Q: What does vdW-DF-cx give for SrFe2As2 [I4/mmm] (remark: in its own antiferromagnetic order)?
A: The net magnetic moment is 0.00 μB/formula unit.

Task: estimate the r2SCAN+rVV10 result for RaLaYSnOS [P4/nmm].
Answer: net magnetic moment 0.00 μB/formula unit

Q: What does r2SCAN give for Pd3InSi4 [P-1]?
A: The net magnetic moment is 0.00 μB/formula unit.

Q: What does r2SCAN give for La8Co2Ir [C2/m]?
A: The net magnetic moment is 0.00 μB/formula unit.

Task: estimate the r2SCAN+rVV10 result for Rb2Ce2ScS6 [C2/m].
Answer: net magnetic moment 1.00 μB/formula unit

Q: What does rVV10 give for ZrMoSe2Te2 [P2/m]?
A: The net magnetic moment is 0.39 μB/formula unit.

Q: What does HSE06 give for SrCaTi2O6 [R3]?
A: The net magnetic moment is 0.00 μB/formula unit.

Task: estimate the r2SCAN result for Co3Al2Si [P4/mmm].
Answer: net magnetic moment 1.4 μB/formula unit